Calculated properties

AuAlTe2 (space group I-42d) was studied in r²SCAN, where its unit cell volume equals 480.2 Å³ and its number of formula units Z equals 4.

Within PBEsol, tantalum dioxide (TaO₂) (space group P2₁/c, monoclinic) is found to have a unit cell volume of 138.2 Å³ and a number of atoms in the cell of 12.

Within WC, In₂GaB₆ (space group R-3m, rhombohedral) is found to have a unit cell volume (hexagonal axes, 27 atoms) of 293.3 Å³.

NaZnCl₃ (space group Cmc2₁, orthorhombic) was studied in rVV10, where its unit cell volume (Z = 4) equals 490.6 Å³ and its volume per atom equals 24.53 Å³.

ThAg₂ (space group P6/mmm, hexagonal) was studied in r²SCAN, where its unit cell volume equals 68.67 Å³, its number of atoms in the cell equals 3 and its volume per atom equals 22.89 Å³.

ScGaO₃ (space group Pcca, orthorhombic) was studied in r²SCAN+D3(BJ)-ATM, where its unit cell volume (Z = 4) equals 229.8 Å³.

CeRh3 (space group Pm-3m) was studied in PBEsol, where its unit cell volume (Z = 1) equals 63.96 Å³.

Within PET-MAD-S 1.6 (machine-learned potential), AgCu₂Sn (space group R3m, rhombohedral) is found to have a unit cell volume (hexagonal axes) of 378.3 Å³, a number of atoms in the cell of 24 and a volume per atom of 15.76 Å³.

TiTaMnNi (space group F-43m) was studied in PBEsol, where its unit cell volume equals 215.1 Å³ and its number of atoms in the cell equals 16.

sodium hexafluorotantalate (NaTaF₆) (space group Fm-3m, cubic) was studied in r²SCAN, where its unit cell volume equals 582.8 Å³, its number of atoms in the cell equals 32 and its volume per atom equals 18.21 Å³.

Within r²SCAN+rVV10, SnGeSbTe (space group R-3m, rhombohedral) is found to have a unit cell volume (hexagonal axes) of 685.7 Å³ and a number of formula units Z of 6.

Within PET-OMat-S (machine-learned potential), FeNi₇ (space group P-6m2, hexagonal) is found to have a unit cell volume (8 atoms) of 87.17 Å³ and a volume per atom of 10.90 Å³.